{"formula": "Y2Cu2Zn", "sg": "Immm", "xc": "r2SCAN", "conventional cell volume (Z = 2) [Å³]": 195.4}
{"formula": "IrRhPt2O8", "sg": "Pmmm", "xc": "PBE", "unit-cell volume [Å³]": 132.6, "number of formula units Z": 1}
{"formula": "TiB12C2", "sg": "R-3m", "xc": "PET-OMAD-S (machine-learned potential)", "volume of the conventional unit cell (hexagonal axes) [Å³]": 344.1, "number of atoms in the cell": 45}
{"formula": "perovskite MgNi3C", "xc": "PBE+D3", "conventional cell volume (5 atoms) [Å³]": 53.90}
{"formula": "cubic perovskite PbZrO3", "xc": "SevenNet-l3i5 (machine-learned potential)", "unit cell volume [Å³]": 74.61, "number of atoms in the cell": 5}
{"formula": "La3Cu4Al3In", "sg": "R3m", "xc": "PET-OMat-S (machine-learned potential)", "conventional cell volume (hexagonal axes) [Å³]": 704.1, "number of formula units Z": 3, "volume per atom [Å³]": 21.34}
{"formula": "Mg4TeO3", "sg": "P63mc", "xc": "r2SCAN", "volume of the unit cell (16 atoms) [Å³]": 255.6}
{"formula": "Mg8Pt", "sg": "I4/mmm", "xc": "r2SCAN", "cell volume [Å³]": 364.3, "number of atoms in the cell": 18}
{"formula": "MgZrCo4", "sg": "F-43m", "xc": "EAM (force field)", "volume of the unit cell (Z = 4) [Å³]": 337.9, "volume per atom [Å³]": 14.08}
{"formula": "Zr2InAl", "sg": "P4/mmm", "xc": "r2SCAN", "volume of the unit cell [Å³]": 82.26, "number of formula units Z": 1, "volume per atom [Å³]": 20.57}
{"formula": "Ta2VO6", "sg": "P42/mnm", "xc": "HISS", "remark": "not the ground state", "unit-cell volume (18 atoms) [Å³]": 207.4, "volume per atom [Å³]": 11.52}
{"formula": "GaAlAsSb", "sg": "P3m1", "xc": "r2SCAN", "unit cell volume [Å³]": 103.3, "number of atoms in the cell": 4, "volume per atom [Å³]": 25.82}
{"formula": "LaFeGe3", "sg": "I4mm", "xc": "PBEsol", "volume of the unit cell [Å³]": 182.7, "number of formula units Z": 2, "volume per atom [Å³]": 18.27}
{"formula": "SrTaNO2", "sg": "Ama2", "xc": "PBEsol", "cell volume [Å³]": 516.4, "number of atoms in the cell": 40, "volume per atom [Å³]": 12.91}
{"formula": "CdAg", "sg": "I41/amd", "xc": "MACE-MPA-0 (machine-learned potential)", "volume of the unit cell (Z = 4) [Å³]": 155.8}
{"formula": "NiCu2Al", "sg": "P2/m", "xc": "PET-OMat-S (machine-learned potential)", "unit-cell volume (4 atoms) [Å³]": 48.13}